We ran r2SCAN on ScW2Mo8 (C2/m, No. 12) and found that its single-crystal elastic constant C11 is 413 GPa, its single-crystal elastic constant C12 is 145 GPa, its single-crystal elastic constant C13 is 156 GPa, its single-crystal elastic constant C22 is 448 GPa, its single-crystal elastic constant C23 is 143 GPa and its single-crystal elastic constant C33 is 426 GPa.